Simulation summary

Experiment gives AgPS4Zn (orthorhombic, Pna21) a density of 3.829 g/cm³ (calculated from X-ray cell). When AgPS4Zn (space group I-4, tetragonal) is calculated with DFT (r2SCAN), the energy above the hull (EAH) is 0.0 meV atom⁻¹, the cohesive energy per atom is 3.26 eV/atom and the mass density is 3.54 g cm⁻³.
When Al3As2GaP2 (space group Amm2, orthorhombic) is calculated with DFT (r2SCAN), the V/N is 22 A^3/atom.
We ran DFT (r2SCAN) on Al3CuZr2 (space group P6/mmm, hexagonal) and found that its Fermi-level density of states is 0.41 per eV per atom.
When NaBa3Ru2O9 (space group P63/mmc) is calculated with DFT (r2SCAN), the heat of formation is -2.1 eV/atom.
We ran hybrid DFT (HSE06) on ordered Cs0.6Li0.4I (space group Imm2, orthorhombic) and found that its calculated lowest direct bandgap is 4.672 eV.
When Se5Ti (space group Cmcm, orthorhombic) is calculated with rev-vdW-DF2, the heat of formation is -0.6 eV/atom.
When a slab model of the (001) surface of Ca2O3Sc (slab thickness ca. 10 Å, Miller indices {110} in the underlying cubic lattice, Sr substitution at the outermost Ca positions) is calculated with hybrid DFT (HSE06), the calculated bandgap is 0.0 eV.
When Cs3Rb5S4 (space group Pm) is calculated with hybrid DFT (HSE06), the heat of formation is -1.1 eV/atom.
When Sr3CaZn (space group C2/m) is calculated with DFT (r2SCAN), the magnetic moment per atom is 0.0 μ_B/atom.
We ran DFT (r2SCAN) on LaNi2Pt3 (space group P6/mmm, hexagonal) and found that its imaginary dielectric function ε_2 (interband only) at 3 eV is 15 and its imaginary dielectric function ε_2 (interband only) at 5 eV is 6.0.
We ran DFT (LDA) on CuNi2PdSn4 (space group P-3m1, trigonal) and found that its electronic DOS in a window of about ±0.2 eV centered on the Fermi energy is 0.500 states/eV per atom.
We ran DFT (r2SCAN) on Cu4GaSn (space group Cmcm, orthorhombic) (remark: metallic, and in good metals electrons carry most of the heat) and found that its bulk modulus divided by modulus of rigidity is 2.60, its P-wave velocity V_P is 4.63 km s⁻¹, its transverse wave speed c_T is 2.33 km s⁻¹, its mean sound speed is 2.61 km s⁻¹, its characteristic Debye temperature Θ is 321 K and its glass limit of κ_lat is 0.88 W/m·K.
When In2Mg2Sr (space group P4/nmm, tetragonal) is calculated with DFT (r2SCAN), the EFG V_zz (Sr) is 2.33 ×10²¹ V/m², the electric field gradient asymmetry η at the strontium nucleus is 0.00, the unsigned quadrupole coupling constant (QCC) of Sr is 17.2 MHz and the maximum strontium nuclear quadrupole resonance (NQR) frequency is 2.86 MHz.
We ran MACE-MPA-0 (machine-learned potential) on HgMgS5Zn3 (space group R3m, rhombohedral) and found that its V/N is 22 A^3/atom.
We ran r2SCAN with HSE06 band edges on Vac_N in N3Sr2V (space group C2/c, monoclinic) (site (0.22, 0.34, 0.37), multiplicity 8, Wyckoff letter f) (remark: further charges may be stable) and found that its ZPL energy for electron capture by the +3 charge state is 1.56 eV, its relaxation energy E_rel (electron capture, initial charge +3) is 0.44 eV, its mean phonon energy of the q → q − 1 electron-capture transition with q = +3 is 74 meV, its S (Huang–Rhys, lower bound) for e⁻ capture at q = +3 is 6.0, its classical nonradiative multiphonon (NMP) barrier for electron capture in charge state +3 is 0.71 eV and its emission peak energy for radiative electron capture in charge state +3 is 1.12 eV.
When CaCuCo2F8 (space group Cmmm) is calculated with r2SCAN+U, the n(Cu 3d) per atom summed over filled states is 9.1, the DOS-weighted average of E − E_VBM over occupied Cu 3d states is -2.16 eV, the n(Co 3d) per atom summed over filled states is 7.1, the DOS-weighted average of E − E_VBM over occupied Co 3d states is -2.55 eV, the n(F 2p) per atom summed over filled states is 5.7 and the DOS-weighted average of E − E_VBM over occupied F 2p states is -4.39 eV.
When Co4Zr metallic glass is calculated with DFT (r2SCAN) (remark: a learned potential made the glass), the ρ is 8.307 g cm⁻³ and the ΔE_f is -0.030 eV/atom.
When K2Li2ZrTe4 (space group C222) is calculated with DFT (r2SCAN), the mass density is 3.665 g cm⁻³, the ⟨d_NN⟩ is 2.993 Å, the lattice parameter along the a axis is 6.580 Å, the unit-cell parameter b is 14.55 Å, the lattice parameter c is 6.567 Å and the average distance from K to its 18 nearest neighbors is 4.197 Å.
We ran DFT (r2SCAN) on Al3B3Ga2O12 (space group P21/c, monoclinic) and found that its bulk modulus is 219 GPa.
When AsSn2Ta6 (space group P-62m, hexagonal) is calculated with r2SCAN+SOC, the electronic DOS in a window of about ±0.2 eV centered on the Fermi energy is 0.647 states/eV per atom.
We ran DFT (r2SCAN) on Ga2IrPdSr (space group I-4m2, tetragonal) and found that its ⟨q_Bader⟩(Sr) is 1.41 e, its ⟨q_Bader⟩(Ir) is -1.06 e, its ⟨q_Bader⟩(Pd) is -0.61 e and its ⟨q_Bader⟩(Ga) is 0.13 e.
When the (100) facet of cobalt ditelluride (space group Pbca, orthorhombic) is calculated with r2SCAN+rVV10, the E_surf is 0.6 J/m².
We ran DFT (r2SCAN) on SrZrSi2O7 (space group C2) and found that its static k value is 12.
We ran DFT (r2SCAN) on MgSnSr (space group P63/mmc, hexagonal) and found that its first-neighbor distance r(Mg–Sn) is 2.85 Å and its first-neighbor distance r(Sr–Mg) is 3.58 Å.
We ran r2SCAN+rVV10 on C3H3KN10O2 (space group P-1, triclinic) and found that its EFG V_zz (K) is -1.27 ×10²¹ V/m², its electric field gradient asymmetry η at the potassium nucleus is 0.91, its unsigned quadrupole coupling constant (QCC) of K is 1.86 MHz and its maximum potassium nuclear quadrupole resonance (NQR) frequency is 1.05 MHz.
When rhombohedral copper(I) ferrite is calculated with Boltzmann equation in the hybrid HSE06, the relative coherence contribution to the lattice thermal conductivity at 300 K (BTE, HSE06) is 0.74 % and the average frequency-normalised phonon broadening at 300 K at the HSE06 level is 1.9 %.
We ran DFT (r2SCAN) on Ca3Pt4Si4 (space group Immm, orthorhombic) and found that its elastic stiffness constant C11 is 192 GPa, its elastic stiffness constant C12 is 59.2 GPa, its elastic stiffness constant C13 is 116 GPa, its elastic stiffness constant C22 is 127 GPa, its elastic stiffness constant C23 is 86.3 GPa and its elastic stiffness constant C33 is 211 GPa.
When orthorhombic TiSi(110) on cubic CaS(100) is calculated with r2SCAN+rVV10 with HSE06 band edges (remark: this method failed a lab check: a barrier's change between two metals on one substrate), the φ_Bn is 1.17 eV and the φ_Bp is 2.23 eV.
We ran r2SCAN+rVV10 on C11H12F6 (space group P-1, triclinic) and found that its m_h* (∥ a) is 5.3 m_e.
We ran DFT (r2SCAN) on the (001) facet of GePtZr (space group Pnma, orthorhombic) (outermost layer Pt, subsurface Ge) and found that its vacuum work function is 4.5 eV.
We ran DFT (r2SCAN) on As in dilute solid solution in orthorhombic nickel monogermanide (space group Pnma, orthorhombic) (remark: it replaces Ge; with a chemical potential of -0.23 eV for the replaced atom) and found that its E_sol relative to the pure solute element is -0.18 eV.
We ran DFT (r2SCAN) on CoCu2Ni2 (space group P-3m1, trigonal) and found that its V/N is 11 A^3/atom.